Calculated properties

SrIrCl<sub>6</sub> [No. 15] by r²SCAN+rVV10 → m(Ir) 0.48 μB
Tl2Np2ZrSe6 [C2/m] by r²SCAN+rVV10 → energy above the convex hull 27 meV atom⁻¹, cohesive energy E<sub>c</sub> 4.74 eV/atom, crystal density 7.16 g/cm3, energy of formation including the spin-orbit interaction -1.335 eV/atom
Sc7Mg2Co2 [Imm2] by DFT (r2SCAN) → density of states at the Fermi level 0.80 per eV per atom
CsRbSiSeS<sub>2</sub> [No. 12] by r²SCAN+rVV10 → electron effective mass along an axis tilted 15 degrees from [101] 0.73 m_e, electron effective mass along the b axis 1.1 m_e, electron effective mass along an axis tilted 7 degrees from [10−1] 3.6 m_e
HfTe [P-6m2] by Boltzmann transport with scattering in proportion to the density of states (r²SCAN's bands fitted to HSE06's, with spin-orbit coupling) → thermoelectric power of the undoped compound at 600 K, with relaxation time inversely proportional to the density of states 62 μV/K, S (n-type, 10²⁰ cm⁻³, 600 K, τ ∝ 1/DOS) 76 μV/K, p-type Seebeck coefficient S (10²⁰ cm⁻³, 600 K, DOS-proportional scattering) 33 μV/K
NaGeAsSe3 [P21/m] by r²SCAN + SOC → valence-band spin splitting 0.00 meV, spin-splitting parameter α of the valence band 0.00 eV Å, conduction band spin-splitting energy 0.00 meV, spin-splitting parameter α of the conduction band 0.00 eV Å
tetragonal AlGaAs<sub>2</sub>(112) [zincblende (110)] with a face-centered cubic gold(110) overlayer, fit 2 by r²SCAN+rVV10 → minimum atom–atom distance between film and substrate 2.48 Å, interface dipole potential 0.344 eV
Ag<sub>3</sub>Al [No. 44] by DFT (r2SCAN) → ħω_p 7.43 eV, r.m.s. Fermi speed 11.8 ×10⁵ m/s, ρ·λ 10.9 ×10⁻¹⁶ Ω m², minimum unscreened plasma frequency 7.15 eV, maximum plasma frequency 7.79 eV, ρλ along the most favorable axis 9.61 ×10⁻¹⁶ Ω m²
C<sub>16</sub>H<sub>24</sub>N<sub>2</sub>NiO<sub>10</sub>S<sub>2</sub> [No. 2] by r²SCAN+rVV10 → energy above the convex hull 222 meV atom⁻¹, cohesive energy E<sub>c</sub> 4.58 eV/atom, crystal density 1.71 g/cm3
Nb<sub>3</sub>Co<sub>2</sub>In<sub>3</sub> [No. 189] by DFT (PBEsol) → net magnetic moment μ 0.2 μ_B/atom
HfCo<sub>6</sub>Si<sub>4</sub> [No. 187] by DFT (r2SCAN) → N(E<sub>F</sub>) with SOC 0.39 per eV per atom, cohesive energy with SOC 5.27 eV/atom
CaZn<sub>3</sub>Si<sub>2</sub> [No. 12] by hybrid DFT (HSE06) → calculated band gap E<sub>g</sub> 0.0 eV
Ti3O5(SeO3) [P1] by DFT (r2SCAN) → avg. Bader charge (Ti) 2.33 e, avg. Bader charge (Se) 2.11 e, avg. Bader charge (O) -1.14 e
SiTe [No. 8], p-type transport by HSE06 + SOC → thermopower at 300 K for a doping level of 1e+18 cm⁻³ 552 μV/K, thermopower at 300 K for a doping level of 1e+19 cm⁻³ 354 μV/K, thermopower at 300 K for a doping level of 1e+20 cm⁻³ 166 μV/K, thermopower at 300 K for a doping level of 1e+21 cm⁻³ 44 μV/K
Zr<sub>2</sub>Co<sub>3</sub>Cu [No. 194] by r²SCAN + SOC → magneto-crystalline anisotropy energy density K<sub>MCA</sub> -0.75 MJ/m³, magnetocrystalline anisotropy energy -0.13 meV per magnetic atom, magnetic polarization J (spin only) 0.46 T
CoIr [P4/mmm] by DFT (r2SCAN) → density of states at the Fermi level 0.96 per eV per atom